Computed values

| Crystal | Symmetry | Theory | Remark | Result |
|---|---|---|---|---|
| C10H12N2 | P-1 | rVV10 | doubtful: two programs disagree under rVV10 | unit cell volume (Z = 2) 409.9 Å³ |
| Pt2ZrIn | P63/mmc | DFT-r2SCAN | - | cell volume V (Z = 2) 149.8 Å³; volume per atom 18.73 Å³ |
| K2PdO2 | Cmc21 | DFT-r2SCAN | - | cell volume 331.4 Å³; number of formula units Z 4 |
| BiGaTiS5 | P-1 | r2SCAN+rVV10 | - | conventional cell volume 708.2 Å³; number of atoms in the cell 32 |
| HfSSe | P3m1 | r2SCAN+rVV10 | - | cell volume 71.17 Å³; number of atoms in the cell 3 |
| Zr4GaSnC2 | P-6m2 | DFT-r2SCAN | - | cell volume V (Z = 1) 140.2 Å³; volume per atom 17.53 Å³ |
| Cu2ZnGeTeS3 | P1 | DFT-r2SCAN | - | unit-cell volume (8 atoms) 163.8 Å³ |
| Hg2Zn2STe3 | P1 | DFT-r2SCAN | - | cell volume V 236.2 Å³; number of formula units Z 1 |
| Li5MnO4 | Aea2 | DFT-r2SCAN | - | volume of the unit cell (Z = 4) 383.2 Å³ |
| YGaO2Te | P4mm | SevenNet-0 (machine-learned potential) | - | unit cell volume (5 atoms) 97.27 Å³ |
| Mg2Ir3Ga | R-3m | DFT-HSE06 | - | volume of the conventional unit cell (hexagonal axes) 288.7 Å³; number of formula units Z 3 |
| Y8Ge5S | I-4 | DFT-r2SCAN | - | conventional cell volume (28 atoms) 676.8 Å³ |
| Ru2CuAg | P2/m | PET-OMAD-S (machine-learned potential) | - | unit cell volume 54.95 Å³; number of atoms in the cell 4 |
| NaYTiNbO6F | P4122 | DFT-HSE06 | - | unit cell volume (44 atoms) 532.8 Å³ |
| SmBi2O4Br | P4/mmm | r2SCAN+rVV10 | - | unit-cell volume 140.7 Å³; number of formula units Z 1 |
| ordered Ta0.5Nb0.5N | P-3m1 | AM05 | - | volume of the unit cell 42.71 Å³; number of atoms in the cell 4 |
| Ti2SiWC4 | P3m1 | DFT-HSE06 | - | unit-cell volume 97.49 Å³; number of formula units Z 1 |
| rock-salt NiO | - | DFT-PBE | - | unit cell volume (8 atoms) 74.80 Å³ |
| Bi2O2Se | I4/mmm | DFT-HSE06 | - | cell volume V 183.9 Å³; number of formula units Z 2; volume per atom 18.39 Å³ |
| K2BaCu2O3 | Amm2 | r2SCAN+U | - | unit cell volume 933.6 Å³; number of atoms in the cell 48 |
| CoPd2Pt2Ni4 | Imm2 | DFT-r2SCAN | - | cell volume V 232.2 Å³; number of formula units Z 2; volume per atom 12.90 Å³ |
| Mg3TiO3N | P4/mmm | DFT-r2SCAN | - | cell volume (Z = 1) 75.36 Å³ |
| ordered InTe0.5Se0.5 | R3m | r2SCAN+rVV10 | - | conventional cell volume (hexagonal axes) 391.0 Å³; number of atoms in the cell 12; volume per atom 32.58 Å³ |
| MnP-type NiSi | - | SOGGA | - | conventional cell volume 93.40 Å³; number of formula units Z 4 |
| YCu2Si | I4/mmm | DFT-r2SCAN | - | cell volume V 277.4 Å³; number of formula units Z 4; volume per atom 17.34 Å³ |
| Cs2ZrO3 | Cmcm | DFT-r2SCAN | - | volume of the conventional unit cell (Z = 4) 522.5 Å³ |
| Tl2ZnF4 | I4/mmm | DFT (LDA) | - | volume of the conventional unit cell (Z = 2) 220.9 Å³ |
| MoSeTe | R3m | optB88-vdW | - | conventional cell volume (hexagonal axes, Z = 3) 212.1 Å³; volume per atom 23.57 Å³ |
| MgSn2 | R32 | DFT (LDA) | - | unit cell volume (hexagonal axes, 18 atoms) 436.7 Å³; volume per atom 24.26 Å³ |
| wurtzite BP | - | revPBE+D3(BJ) | - | cell volume V (4 atoms) 45.18 Å³ |
| TaSiSb | P4/nmm | DFT-r2SCAN | - | unit cell volume 109.3 Å³; number of formula units Z 2 |
| GaAlAs2 | P3m1 | DFT-PBE | - | unit-cell volume (4 atoms) 94.59 Å³; volume per atom 23.65 Å³ |